Within r2SCAN, orthorhombic Ti3CTe (Cmcm) is found to have a Drude plasma frequency of 2.18 eV, a Fermi velocity v_F (rms) of 2.22 ×10⁵ m/s, a ρ_0λ product of 24.5 ×10⁻¹⁶ Ω m², a lowest Drude plasma frequency of 1.59 eV, a maximum plasma frequency of 2.48 eV and a ρλ along the most favorable axis of 19.8 ×10⁻¹⁶ Ω m².
Within r2SCAN, orthorhombic palladium aluminum germanide (Pd5Al2Ge) (Pbam) is found to have a Fermi-level density of states of 0.37 per eV per atom.
orthorhombic Mn-Pd-In compound Mn2Pd3In (Cmmm) was studied in r2SCAN, where its Drude plasma frequency equals 3.57 eV, its Fermi velocity v_F (rms) equals 5.11 ×10⁵ m/s, its ρ_0λ product equals 21.8 ×10⁻¹⁶ Ω m², its lowest Drude plasma frequency equals 2.46 eV, its maximum plasma frequency equals 4.93 eV and its ρλ along the most favorable axis equals 12.4 ×10⁻¹⁶ Ω m².
triclinic K2BrCl8 (P-1) was studied in r²SCAN+rVV10, where its E_hull equals 95 meV per atom, its atomisation energy per atom equals 2.14 eV atom⁻¹ and its ρ equals 2.29 g/cm³.
orthorhombic ordered Ba0.25Sr0.5Ca0.25Se (Cmmm) ((010) in-plane biaxial strain of +1.5%) was studied in HSE06, where its calculated E_g equals 2.9 eV.
rhombohedral Hf6ON (R-3) (temperature: 1000, mass of: Hf, mass: 16.0) was studied in Boltzmann equation in r²SCAN, with Hf's mass set to 16 (remark: without scattering by electrons; metallic, and in good metals electrons carry most of the heat; the lattice part leaves out scattering by electrons, so may be too high), where its b-axis lattice thermal conductivity at 1000 K (BTE, r2SCAN) with the atomic mass of one element changed equals 8.26 W/(m·K) and its r²SCAN Boltzmann transport lattice thermal conductivity κ_lat along c at 1000 K with an artificial mass for one element equals 9.74 W/(m·K).
Within r2SCAN, RbAgMoO4 (P21/m) is found to have a volume per atom of 19 A^3/atom.
triclinic C24H18NPS (P-1) was studied in RS-DDH, where its calculated E_g equals 4.9 eV.
Within r2SCAN, the (100) surface of Cu16Al16TeSe16S15 (C2) is found to have a surface energy of 0.7 J m⁻².
orthorhombic NaLiGeSe3 (Cmcm) was studied in r²SCAN+rVV10 shifted to the HSE06 gap, where its RI (long-wavelength limit) equals 2.44, its electronic dielectric constant equals 5.94, its index of refraction n for 589 nm light equals 2.56, its long-wavelength Δn equals 0.015, its 589 nm birefringence equals 0.442 and its direct optical absorption onset E_onset at 1 μm⁻¹ equals 1.36 eV.
Within r2SCAN, Sn6SiO8 (F-43m) is found to have a ⟨ε_∞⟩ of 5.02.
Within r2SCAN, SrTiGeO5 (P21/c) is found to have a maximum polar-mode LO frequency ω_LO of 873 cm⁻¹.
triclinic lanthanum iron germanide (LaFeGe2) (P-1) was studied in r2SCAN, where its net magnetization equals 0.0 μ_B/atom.
orthorhombic magnesium wolframate (Cmmm) was studied in r²SCAN+U, where its shear modulus equals 87 GPa and its tensile modulus equals 220 GPa.
La15In4Al (P4/mmm) was studied in r2SCAN, where its elastic stiffness C11 equals 59.7 GPa, its elastic stiffness C12 equals 24.8 GPa, its elastic stiffness C13 equals 25.3 GPa, its elastic stiffness C33 equals 60.4 GPa, its elastic stiffness C44 equals 25.4 GPa and its elastic stiffness C66 equals 25.3 GPa.
tetragonal scandium palladium telluride (ScPd6Te) (P4/mmm) was studied in r2SCAN, where its formation energy from the elements equals -0.5 eV atom⁻¹.